compound & symmetry & functional & formation energy [eV per atom] \\
\hline
KCuFe$_{2}$Se$_{4}$ & P2 & r2SCAN+rVV10 & -0.6 \\
K$_{4}$Ca$_{4}$Mo$_{2}$S$_{9}$ & P$\bar{1}$ & DFT-r2SCAN & -1.6 \\
HoZnCH & P4/nmm & DFT-r2SCAN & -0.2 \\
LiZn$_{4}$N$_{3}$ & P3m1 & DFT-r2SCAN & -0.1 \\
NaFeSe$_{2}$ & C2/c & r2SCAN+rVV10 & -0.8 \\
PdAuSb$_{4}$ & Amm2 & DFT-r2SCAN & -0.1 \\
LiN & Immm & DFT-r2SCAN & -0.4 \\
SrLaRu$_{4}$As$_{4}$ & Cmmm & DFT-r2SCAN & -0.8 \\
RbPt$_{2}$S$_{3}$ & R$\bar{3}$m & DFT-r2SCAN & -0.8 \\
LiIn2Ge & Fm-3m & DFT-PBEsol & 0.0 \\
MnCo3P2 & Pmn21 & DFT-r2SCAN & -0.5 \\
Fe3Co3Pt2 & P-6m2 & DFT-r2SCAN & -0.1 \\
MoPo$_{2}$ & P6$_{3}$/mmc & r2SCAN+D4 & 0.0 \\
Cs$_{2}$KInP$_{2}$ & Ibam & DFT-HSE06 & -0.5 \\
TlGa$_{2}$F$_{9}$ & P321 & r2SCAN+rVV10 & -2.6 \\
Ta3NbB4S2 & P3m1 & r2SCAN+rVV10 & -0.8 \\